## K2Li2PbO4 in C2/m
hybrid DFT (HSE06) results
unit cell volume (18 atoms): 242.5 Å³

## Cu12Sb4S13 in I-43m
vdW-DF2 results
unit cell volume: 1255 Å³
number of formula units Z: 2

## orthorhombic BaCa3Rh in Pmma
DFT (r2SCAN) results
unit cell volume: 383.9 Å³
number of formula units Z: 2

## monoclinic Pt4AlSi3 in Pm
DFT (r2SCAN) results
unit cell volume: 121.1 Å³
number of atoms in the cell: 8

## monoclinic AlB5N4P2 in Cm
rev-vdW-DF2 results
unit cell volume: 303.2 Å³
number of formula units Z: 2
volume per atom: 12.63 Å³

## monoclinic hafnium oxide
LAK results
unit cell volume: 141.2 Å³
number of formula units Z: 4

## rhombohedral In2Al5As4Bi3 in R3m
PET-OMat-S (machine-learned potential) results
unit cell volume (hexagonal axes): 1226 Å³
number of atoms in the cell: 42

## rhombohedral KHfTe2 in R3m
DFT (PBEsol) results
unit cell volume (hexagonal axes, Z = 3): 358.2 Å³